- Ag3Au3In4Pd3Sn2 (space group R3, no. 146): DFT (PBEsol) cell volume (hexagonal axes, 45 atoms) 883.4 Å³, volume per atom 19.63 Å³
- TbInSb2 (space group P3m1): r²SCAN+rVV10 cell volume (80 atoms) 2561 Å³
- fcc La (space group Fm-3m, no. 225): DFT-LDA cell volume 140.0 Å³, number of atoms in the cell 4
- NaLi4ReO6 (space group C2): DFT (r2SCAN) cell volume 222.3 Å³, number of formula units Z 2
- BiCaIO2 (space group Cmcm, no. 63): SevenNet-l3i5 (machine-learned potential) cell volume (20 atoms) 446.6 Å³, volume per atom 22.33 Å³
- marcasite-type NiSb2: TM cell volume 122.3 Å³, number of formula units Z 2, volume per atom 20.39 Å³
- copper hafnium ruthenium sulfide (Cu2HfRuS5) (space group I-4, no. 82): r²SCAN+rVV10 cell volume (144 atoms) 2537 Å³
- Cu-Ni-Al compound Cu2NiAl (space group P4mm, no. 99): DFT (r2SCAN) cell volume (8 atoms) 93.12 Å³, volume per atom 11.64 Å³
- wurtzite MgO: DFT (r2SCAN) cell volume (4 atoms) 46.86 Å³, volume per atom 11.72 Å³
- cesium iron molybdenum oxide (CsFeMo2O8) (space group P-3, no. 147): r²SCAN+U cell volume (Z = 1) 220.6 Å³, volume per atom 18.38 Å³
- Sr2SnBi4 (space group P-4m2): r²SCAN+rVV10 cell volume (7 atoms) 240.4 Å³
- aluminum rhodium oxide (AlRh2O6) (space group P4_2/mnm, no. 136): DFT (r2SCAN) cell volume (18 atoms) 177.7 Å³